Calculations on CoPtSn4 [P4/mmm] with r2SCAN yield a permittivity at 633 nm (ε1) of 5.4 and a permittivity at 633 nm (ε2) of 27.
Calculations on La3In2Ga [P-3m1] with r2SCAN yield a permittivity at 633 nm (ε1) of -2.3 and a permittivity at 633 nm (ε2) of 23.
With r2SCAN, we obtain for Cr2Pt6B [Fm-3m] a permittivity at 633 nm (ε1) of -1.6 and a permittivity at 633 nm (ε2) of 32.
With r2SCAN, we obtain for Y2Cu3Zn [Cm] a permittivity at 633 nm (ε1) of -11 and a permittivity at 633 nm (ε2) of 14.